{"compound": "SrZrTeO6", "space_group": "P312", "method": "r2SCAN", "average self-force constant of Sr [N/m]": 92, "average self-force constant of Zr [N/m]": 371, "average self-force constant of Te [N/m]": 745, "average self-force constant of O [N/m]": 220}
{"compound": "Sc2GaF9", "space_group": "P-3m1, trigonal", "system": "uniaxial ε_[0001] = -3.6%, ε_⊥ = 0", "method": "BEEF-vdW", "calculated minimum direct energy gap [eV]": 6.679}
{"compound": "GaAl2As3", "space_group": "P3m1, trigonal", "system": "+3.6% biaxial strain parallel to (0001), zero out-of-plane strain", "method": "HSE06", "calculated VBM–CBM gap [eV]": 1.4}
{"compound": "Al4TiO8", "space_group": "C2/m", "system": "Ti on Al's site, site 4i at 0.24 0 0.63", "method": "r²SCAN with HSE06 band edges", "remark": "further charges may be stable; Its formation energy is below zero at every Fermi level, so either the crystal takes up this defect in bulk, or a competing phase that would limit it isn't listed", "zero-phonon line energy E_ZPL for capture of a hole by the defect with charge 0 [eV]": 3.25, "relaxation energy for hole capture in charge state 0 [eV]": 0.87, "mean phonon energy E_ph for capture of a hole by the 0 charge state [meV]": 89, "lower limit of the Huang-Rhys parameter for hole capture at q = 0": 9.7, "classical NMP hole-capture barrier (initial charge state 0) [eV]": 1.64, "vertical emission energy for radiative hole capture by the 0 state [eV]": 2.39}
{"compound": "β-GeS2", "system": "V_Ge× center, Wyckoff position 4e at (0.33, 0.15, 0.72), Ge-rich limit", "method": "r²SCAN+rVV10", "energy of formation [eV]": 2.3}
{"compound": "R-3m Bi4Se3(0001) on Fd-3m La2Hf2O7(110)", "method": "r²SCAN+rVV10", "shortest nearest-neighbor distance across the interface [Å]": 3.01, "interfacial dipole [eV]": 0.24}
{"compound": "Li2LuBiTe4", "space_group": "P2/m, monoclinic", "method": "PBEsol", "frequency of the lowest Γ-point optical mode (negative values denote imaginary frequencies) [1/cm]": 29.60, "mean clamped-ion dielectric constant": 12.26, "isotropically averaged refractive index n(λ → ∞)": 3.501}
{"compound": "BaMgPt2Ga2", "space_group": "P-3m1, trigonal", "method": "r2SCAN", "G [GPa]": 30.9, "tensile modulus [GPa]": 82.0, "ν": 0.33, "mass density [g/cm^3]": 8.90, "incompressibility K [GPa]": 76.8, "universal anisotropy index (5G_V/G_R + K_V/K_R − 6)": 0.70}
{"compound": "C4H8MgN2O8S", "space_group": "P-1, triclinic", "method": "r²SCAN+rVV10", "hole effective mass at 7° from [110] [m₀]": 5.0, "hole effective mass at 8° from [1−10] [m₀]": 18}
{"compound": "C10H10Br2N2O3", "space_group": "P-1, triclinic", "method": "r²SCAN+rVV10", "elastic modulus c45 [GPa]": 2.2, "elastic modulus c46 [GPa]": -1.7, "elastic modulus c56 [GPa]": 0.4}
{"compound": "tetragonal PbTiO3", "space_group": "P4mm, tetragonal", "method": "r2SCAN", "lattice parameter along the a axis [Å]": 3.842, "mass density [g/cm^3]": 7.600, "mean NN distance [Å]": 1.982, "shortest bond length from O to its first coordination sphere [Å]": 1.741, "longest O bond length in the first coordination shell [Å]": 1.976, "observed": "a = 3.899, c = 4.153 Å (tetragonal perovskite), density = 7.9 g/cm³ (single crystal)"}
{"compound": "KAmO2(CO3)", "space_group": "P63/mmc", "method": "r2SCAN", "mean atoms-in-molecules (AIM) charge on K [e]": 0.89, "mean atoms-in-molecules (AIM) charge on Am [e]": 2.38, "mean atoms-in-molecules (AIM) charge on C [e]": 2.36, "mean atoms-in-molecules (AIM) charge on O [e]": -1.13}
{"compound": "cubic BaSnO3", "space_group": "Pm-3m, cubic", "system": "CB electrons", "method": "HSE06 with spin–orbit coupling", "Seebeck coefficient at 600 K and a carrier concentration of 1e+18 cm⁻³ [uV/K]": -380, "Seebeck coefficient at 600 K and a carrier concentration of 1e+19 cm⁻³ [uV/K]": -192, "Seebeck coefficient at 600 K and a carrier concentration of 1e+20 cm⁻³ [uV/K]": -59}
{"compound": "IrZnBi", "space_group": "I4/mmm, tetragonal", "method": "r2SCAN", "DOS at the Fermi level [per eV per atom]": 0.37}
{"compound": "In2CO", "space_group": "R-3m, rhombohedral", "system": "biaxial ε_∥ = +1.6%, (0001) plane", "method": "SCAN", "DOS within ~0.2 eV of E_F [states/eV per atom]": 0.100}
{"compound": "TlI3", "space_group": "R-3m, rhombohedral", "method": "r²SCAN+rVV10", "ΔE_f [eV per atom]": -0.3}